r2SCAN+U run on LaCrO4 (P21/c) finished: electron effective mass m* = 4.90 m_e
DFT (r2SCAN) run on LiYBe2H8 (P-3m1) finished: electron effective mass m* = 0.71 m_e
DFT (r2SCAN) run on KNpO₂(CO₃) (P6₃/mmc) finished: electron effective mass m* = 45.00 m_e
DFT (LDA) run on cooperite (platinum monosulfide), (001) plane strained biaxially by +1.5% finished: electron effective mass m* = 1.04 m_e
HLE17 run on Ag₂CdSiS₃Te (Cm), (001) plane strained biaxially by +2.4% finished: electron effective mass m* = 0.23 m_e
HSE06+D3 run on CI2Se4 (Pna21) finished: electron effective mass m* = 0.47 m_e
DFT (r2SCAN) run on Ho₃CuSiSe₇ (P6₃) finished: electron effective mass m* = 0.76 m_e
HISS run on CrGaSe₃ (P2₁/m) finished: electron effective mass m* = 1.20 m_e
DFT (r2SCAN) run on Li₂ScNpF₈ (C2) finished: electron effective mass m* = 14.00 m_e
hybrid DFT (HSE06) run on GaB4As3PSb (P1), at 12 GPa (remark: doubtful) finished: electron effective mass m* = 0.29 m_e
DFT (r2SCAN) run on KLiMoO₄ (lithium potassium molybdate) (Cc) finished: electron effective mass m* = 10.00 m_e
DFT (r2SCAN) run on Ba₁₁(CN₂)₂N₆ (P4₂/mnm) finished: electron effective mass m* = 0.67 m_e
DFT (r2SCAN) run on AgPbCuO₄ (Imma) finished: electron effective mass m* = 1.80 m_e
r2SCAN+U run on Ba₃UZr₂O₉ (P3̄m1) finished: electron effective mass m* = 0.76 m_e
r2SCAN+rVV10 run on AgAlTeS (Cc) finished: electron effective mass m* = 0.19 m_e
mBJ run on BeOsSi (I4mm) finished: electron effective mass m* = 0.55 m_e
SCAN run on Li₂SrCrO₄ (I4̄2m) finished: electron effective mass m* = 2.05 m_e
r2SCAN+D3(BJ) run on C₆H₄F₄Br₂N₂ (P1̄) (remark: doubtful) finished: electron effective mass m* = 5.61 m_e
DFT (LDA) run on Na₄H₄Cl₅F₃ (Cm) finished: electron effective mass m* = 0.47 m_e
r2SCAN+rVV10 run on C₈H₁₄AgNO₅S (P1̄) finished: electron effective mass m* = 7.30 m_e
r2SCAN+SOC run on Tl₂ZnGeS₄ (I4̄2m) finished: electron effective mass m* = 0.33 m_e
r2SCAN+rVV10 run on CsMgBr₃ (cesium magnesium tribromide) (P6₃/mmc) finished: electron effective mass m* = 0.32 m_e
DFT (r2SCAN) run on Ca₂HfZrO₆ (C2/m) finished: electron effective mass m* = 0.77 m_e
DFT (r2SCAN) run on RbSr4(BO3)3 (Ama2) finished: electron effective mass m* = 0.49 m_e
DFT (r2SCAN) run on ZnP2S6 (C2/c) finished: electron effective mass m* = 0.86 m_e
DFT (r2SCAN) run on NaLiPtO3 (P21/m) finished: electron effective mass m* = 1.90 m_e
DFT (r2SCAN) run on Ga₈As₇P (F4̄3m) finished: electron effective mass m* = 0.07 m_e
DFT (PBEsol) run on SbInO₃ (Pnma) finished: electron effective mass m* = 0.63 m_e
BLYP+U run on Cd5SSe4 (R3m) finished: electron effective mass m* = 0.04 m_e
r2SCAN+D3(BJ)-ATM run on Zn2HgO3 (R-3m) finished: electron effective mass m* = 0.25 m_e
hybrid DFT (HSE06) run on Ba₃MgTa₂S₉ (P3̄m1) finished: electron effective mass m* = 0.29 m_e
PBEsol+SOC run on ZrTiPt2Si2 (P-4m2) finished: electron effective mass m* = 0.52 m_e